We ran r2SCAN on the 121Sb Mössbauer parameters of La₂Rh₄GeSb₃ (space group P-4m2, #115) and found that its ⟨δ⟩ relative to InSb is 2.05 mm/s.
We ran r²SCAN+rVV10 on the 121Sb Mössbauer parameters of TlSb₃S₅ (space group P2₁/c, #14) and found that its ⟨δ⟩ relative to InSb is -5.03 mm/s.
We ran r2SCAN on the 121Sb Mössbauer parameters of Ti₂FeRhSb₂ (space group R3m, #160) and found that its ⟨δ⟩ relative to InSb is 2.68 mm/s.